DFT results

crystal  symmetry  method  result
orthorhombic BCr3N  Cmcm, orthorhombic  PBEsol  unit cell volume (20 atoms) 176.0 Å³
Mg2GaGe  Amm2  PBEsol  unit cell volume (Z = 2) 156.9 Å³
monoclinic Co4FeNi3  Pm, monoclinic  r2SCAN  unit cell volume 86.27 Å³; number of atoms in the cell 8
cubic Ga12RhU4  Im-3m, cubic  r2SCAN  unit cell volume (Z = 2) 634.8 Å³; volume per atom 18.67 Å³
tetragonal GaMg3N3  P4/mmm, tetragonal  PBEsol  unit cell volume 82.95 Å³; number of formula units Z 1
monoclinic GaI2InSe2  Cm, monoclinic  r2SCAN+D3(BJ)  unit cell volume 402.2 Å³; number of formula units Z 2; volume per atom 33.51 Å³
monoclinic Co2Fe3Mn6Ni  Cm, monoclinic  PET-OMAD-S (machine-learned potential)  unit cell volume 482.5 Å³; number of formula units Z 4; volume per atom 10.05 Å³
monoclinic O2Sr  C2/c, monoclinic  r2SCAN  unit cell volume 175.7 Å³; number of atoms in the cell 12; volume per atom 14.64 Å³
Ga2OF4  Cc  PBEsol  unit cell volume (28 atoms) 301.0 Å³
cubic HgNZr3  Pm-3m, cubic  PBEsol  unit cell volume 87.85 Å³; number of formula units Z 1; volume per atom 17.57 Å³
tetragonal As2CuSn  I-42d, tetragonal  HSE06  unit cell volume 383.4 Å³; number of atoms in the cell 16
cubic Al2In6O  Fm-3m, cubic  vdW-DF2  unit cell volume 1039 Å³; number of atoms in the cell 36
orthorhombic Ag2Ba2In  Immm, orthorhombic  PBEsol  unit cell volume 298.2 Å³; number of formula units Z 2
tetragonal GeSY  P4/nmm, tetragonal  r2SCAN  unit cell volume (6 atoms) 125.6 Å³
orthorhombic AlCo3Nb2  Cmmm, orthorhombic  MACE-MPA-0 (machine-learned potential)  unit cell volume (Z = 2) 163.2 Å³
PbSe  Cmcm  r2SCAN  unit cell volume (8 atoms) 238.0 Å³; volume per atom 29.75 Å³
orthorhombic ordered Si0.75Ge0.25C  Amm2, orthorhombic  MACE-MPA-0 (machine-learned potential)  unit cell volume (16 atoms) 184.3 Å³
tetragonal Fe8Ga  I4/mmm, tetragonal  r2SCAN  unit cell volume 215.5 Å³; number of atoms in the cell 18; volume per atom 11.97 Å³
monoclinic AgInS5Zn3  P21, monoclinic  r2SCAN  unit cell volume (Z = 4) 858.0 Å³
tetragonal Cu3DyO8Pb2Sr2  P4/mmm, tetragonal  r2SCAN  unit cell volume (Z = 1) 228.0 Å³
monoclinic ordered Sn0.5Si2.5N4  Pm, monoclinic  LDA  unit cell volume (14 atoms) 156.7 Å³
LiNbO3-type FeInO3  -  r2SCAN+U  unit cell volume (hexagonal axes) 340.2 Å³; number of formula units Z 6
tetragonal H7IrYb  P-4, tetragonal  r2SCAN+D4  unit cell volume (Z = 2) 182.3 Å³
ScInGeSiO7  P1  PBEsol  unit cell volume 134.6 Å³; number of atoms in the cell 11